When MoInO4 (space group P-3m1) is calculated with r2SCAN+U (remark: has imaginary modes), the minimum phonon frequency (negative if imaginary) is -59 1/cm and the upper limit of the phonon spectrum is 980 1/cm.
We ran r²SCAN on Ba2Mn3Sb2O2 (space group I4/mmm) (remark: has imaginary modes) and found that its minimum phonon frequency (negative if imaginary) is -179 1/cm.
When Zr2ZnF11 (space group C2/c) is calculated with r²SCAN (remark: has imaginary modes), the minimum phonon frequency (negative if imaginary) is -28 1/cm, the upper limit of the phonon spectrum is 637 1/cm and the highest LO phonon frequency at Γ is 628 1/cm.
We ran r²SCAN on Cu2CaO3 (space group Cmmm) (remark: has imaginary modes) and found that its minimum phonon frequency (negative if imaginary) is -14 1/cm, its upper limit of the phonon spectrum is 688 1/cm and its highest LO phonon frequency at Γ is 688 1/cm.
When CuLu2O4 (space group I4/mmm) is calculated with r²SCAN (remark: has imaginary modes), the minimum phonon frequency (negative if imaginary) is -230 1/cm, the upper limit of the phonon spectrum is 696 1/cm and the highest LO phonon frequency at Γ is 696 1/cm.
We ran r2SCAN+U on Mn6Bi4O19 (space group I23) (remark: has imaginary modes) and found that its minimum phonon frequency (negative if imaginary) is -61 1/cm.
When NiAg2F6 (space group P42/mnm) is calculated with r2SCAN+U (remark: has imaginary modes), the minimum phonon frequency (negative if imaginary) is -98 1/cm.
When AlTlO2 (space group Fd-3m) is calculated with r²SCAN (remark: has imaginary modes), the minimum phonon frequency (negative if imaginary) is -169 1/cm, the upper limit of the phonon spectrum is 991 1/cm and the highest LO phonon frequency at Γ is 984 1/cm.
When Gd3VO7 (space group C2221) is calculated with r²SCAN (remark: has imaginary modes), the minimum phonon frequency (negative if imaginary) is -305 1/cm, the upper limit of the phonon spectrum is 800 1/cm and the highest LO phonon frequency at Γ is 800 1/cm.
When B2 calcium telluride is calculated with r2SCAN+rVV10 (remark: has imaginary modes), the minimum phonon frequency (negative if imaginary) is -94 1/cm.